tetragonal ZrPtPd<sub>2</sub> (P4/mmm, No. 123) was studied in SCAN, where its volume of the conventional unit cell (4 atoms) equals 63.17 Å³ and its volume per atom equals 15.79 Å³.

Within r2SCAN0, tetragonal Pb<sub>3</sub>O<sub>4</sub> is found to have a volume of the conventional unit cell of 513.8 Å³ and a number of atoms in the cell of 28.

Y2Ir3Ga (P63/mmc) was studied in r2SCAN meta-GGA, where its cell volume V equals 213.8 Å³, its number of atoms in the cell equals 12 and its volume per atom equals 17.82 Å³.

rhombohedral Pb<sub>3</sub>CdSe<sub>4</sub> (R-3m, No. 166) was studied in r2SCAN meta-GGA, where its unit cell volume (hexagonal axes, Z = 3) equals 665.3 Å³.

Within HSE06 hybrid DFT, monoclinic Cs<sub>5</sub>Sc<sub>2</sub>Ga<sub>3</sub>S<sub>10</sub> (C2/c, No. 15) is found to have a unit cell volume (80 atoms) of 2702 Å³ and a volume per atom of 33.77 Å³.

CdZnSi2SbP3 (P1) was studied in r2SCAN meta-GGA, where its unit cell volume (8 atoms) equals 176.1 Å³.

Within DFT (PBEsol), monoclinic Pd<sub>3</sub>Ag<sub>2</sub>AuO<sub>6</sub> (P2/m, No. 10) is found to have a unit-cell volume (12 atoms) of 161.5 Å³.

orthorhombic CdBiO<sub>2</sub>Cl (Cmcm, No. 63) was studied in r2SCAN+rVV10, where its volume of the conventional unit cell (20 atoms) equals 354.0 Å³.

TiW2C3 (P63/mmc) was studied in r2SCAN meta-GGA, where its conventional cell volume (12 atoms) equals 122.4 Å³.

Sr2Sn(OH)8 (P21/c) was studied in r2SCAN+rVV10, where its volume of the unit cell equals 366.3 Å³, its number of atoms in the cell equals 38 and its volume per atom equals 9.640 Å³.

Within r2SCAN meta-GGA, hexagonal Ti<sub>4</sub>C<sub>2</sub>SbAs (P-6m2, No. 187) is found to have a cell volume of 112.6 Å³ and a number of atoms in the cell of 8.

Within r2SCAN meta-GGA, Ag2SbAsS4 (Imma) is found to have a cell volume V (32 atoms) of 643.8 Å³.